C$_4$H$_6$I$_2$N$_2$Zn in Cmcm, external pressure of 2 GPa / HSE06+D3(BJ) / lowest optical phonon at the zone centre (negative if imaginary) -236.2 cm⁻¹
Sr2Pt2In in C2/c / r2SCAN meta-GGA / resistivity times mean free path along worst axis 51.1 ×10⁻¹⁶ Ω m²
Ba6OSe3S2 in C2/m, electrons / r2SCAN + spin-orbit coupling / highest power factor over relaxation time (600 K) 28 ×10¹⁰ W/(m K² s) / highest power factor over relaxation time (900 K) 49 ×10¹⁰ W/(m K² s)
Al$_3$NaFr$_2$F$_{12}$ in R$\bar{3}$m / r2SCAN meta-GGA / volume 14.7 Å³ per atom
Mo$_2$ZrTiSi$_2$ in I4mm, using the TiZrTa$_2$Si$_2$ cell parameters / HSE06 hybrid DFT / lowest optical phonon at the zone centre (negative if imaginary) 137.0 cm⁻¹
amorphous ZrO$_2$ covered by crystalline Al$_3$Mo, with 4.5 interfacial O atoms per nm² / r2SCAN with HSE06 band edges (remark: a learned potential made the glass; doubtful) / hole barrier 4.252 eV
AuRbCs$_4$O$_2$Se in P4/mmm / SevenNet-0 (machine-learned potential) / elastic constant C44 5.64 GPa / Poisson's ratio (Hill average) 0.303 / longitudinal speed of sound in a polycrystal 2.477 km/s / transverse speed of sound in a polycrystal 1.316 km/s / elastic Debye temperature 130.2 K
Cd$_2$MgSe$_2$S in Cmc2$_1$, vacant sulfur site (Va$_{\mathrm{S}}$), in the growth limit that most favours this defect / r2SCAN+rVV10 with HSE06 band edges (remark: further charges may be stable) / formation energy with Fermi level at valence band top (charge +2) -0.70 eV / formation energy with Fermi level at valence band top (charge +1) 0.77 eV / formation energy with Fermi level at valence band top (charge 0) 1.53 eV
In4NP3 in P3m1, (11-20) surface, 6.0 Å film / HSE06 hybrid DFT / calculated smallest direct gap 1.714 eV
Mo$_4$CuGd$_2$KO$_{16}$ in C2/c / r2SCAN meta-GGA / energy above hull 0.0 meV/atom / cohesive energy 5.84 eV/atom / density 5.42 g/cm³
Au$_6$MgBa$_2$Si in R$\bar{3}$m / r2SCAN meta-GGA / bulk modulus 67 GPa
GaBiCaB$_2$O$_7$ in Cmm2 / r2SCAN + spin-orbit coupling / valence spin splitting 0.00 meV / conduction spin splitting 29 meV / conduction spin splitting coefficient α 0.29 eV Å